Sn4AuAg5Sb4 [P-1] by PET-MAD-S 1.6 (machine-learned potential) (remark: doubtful: the cells may differ in a second way, such as a distortion that only some of them made, so their differences needn't come from the stated change) -> volume of the conventional unit cell 338.2 Å³, number of atoms in the cell 14
VErGe [P4/nmm] by r²SCAN -> unit cell volume 113.0 Å³, number of formula units Z 2
CrZrSb [Pnma] by r²SCAN+rVV10 -> cell volume V (Z = 4) 236.7 Å³
RhIrSr2O8 [C2] by MACE-MPA-0 (machine-learned potential) -> unit cell volume (Z = 2) 370.7 Å³
ZnAl5Ag9 [R3] by PET-OMAD-S (machine-learned potential) -> unit cell volume (hexagonal axes, 45 atoms) 785.3 Å³
Ag4K2S3 [C2/m] by r²SCAN -> unit cell volume (36 atoms) 824.1 Å³
MnHf2MoN2 [P4mm] by r²SCAN -> unit cell volume (Z = 1) 75.66 Å³
Sn4GeSe5 [R-3m] by optB88-vdW -> cell volume (hexagonal axes) 836.5 Å³, number of formula units Z 3, volume per atom 27.88 Å³
HgBaSe2 [Pmc21] by HSEsol -> volume of the conventional unit cell (16 atoms) 487.4 Å³
RbNdTa2O6 [P1] by r²SCAN -> unit cell volume (80 atoms) 1354 Å³
GaNbZr [P63/mmc] by r²SCAN -> unit-cell volume 109.9 Å³, number of formula units Z 2
Be4Mg2Se3Te3 [P3m1] by PBEsol -> unit cell volume (12 atoms) 271.2 Å³
Ga4Bi3Sb [P-43m] by r²SCAN -> cell volume (Z = 1) 249.7 Å³
WTaGe2Si2 [P4mm] by LDA -> unit cell volume (6 atoms) 86.10 Å³, volume per atom 14.35 Å³
Ir5Fe2 [Immm] by PBEsol (remark: not the ground state) -> volume of the conventional unit cell (Z = 2) 185.0 Å³, volume per atom 13.22 Å³
Hf2BiNaO6 [Imm2] by MACE-MPA-0 (machine-learned potential) -> cell volume V (20 atoms) 269.8 Å³
Al2Pd2La [P4/nmm] by r²SCAN -> unit-cell volume (10 atoms) 197.3 Å³, volume per atom 19.73 Å³
AlCo3Mn2 [Cmmm] by r²SCAN -> unit cell volume 136.7 Å³, number of atoms in the cell 12
AlPbAuAs2 [Pmmm] by PBE+D3(BJ) -> unit-cell volume (5 atoms) 137.3 Å³
inverse perovskite SnCa3O by MS2 -> volume of the unit cell (5 atoms) 112.7 Å³
PtNi3GeSi3 [Pm] by PBE -> unit-cell volume (Z = 1) 107.4 Å³
AlTi2LaC [P4/mmm] by HSE06 -> unit cell volume 93.69 Å³, number of atoms in the cell 5, volume per atom 18.74 Å³
CuIn3Sb2Te2 [Cm] by r²SCAN+rVV10 -> cell volume 515.7 Å³, number of formula units Z 2, volume per atom 32.23 Å³
monoclinic barium orthotitanate by rVV10 -> cell volume V 505.4 Å³, number of atoms in the cell 28
C34H24S2 [C2/c] by r²SCAN+D4 -> volume of the unit cell 2357 Å³, number of formula units Z 4
CrInO3 [Pnma] by PET-OMat-S (machine-learned potential) (remark: not the ground state) -> cell volume V 220.9 Å³, number of formula units Z 4, volume per atom 11.05 Å³
TlCaO2Cl [P21/m] by r²SCAN -> unit cell volume (10 atoms) 212.4 Å³
pyrope garnet Al2Mg3Si3O12 by r²SCAN -> unit cell volume 1501 Å³, number of atoms in the cell 160
MgSnO3 [Pm-3m] by CHGNet 0.3.0 (machine-learned potential) -> conventional cell volume (5 atoms) 65.39 Å³
Mg4SeTe3 [Pmn21] by PET-OMat-S (machine-learned potential) -> volume of the conventional unit cell 519.5 Å³, number of formula units Z 2
IrGe [C2/m] by PBEsol -> cell volume 254.2 Å³, number of formula units Z 8
RhVO4 (rhodium vanadate) [P2/c] by r²SCAN -> volume of the conventional unit cell 122.6 Å³, number of atoms in the cell 12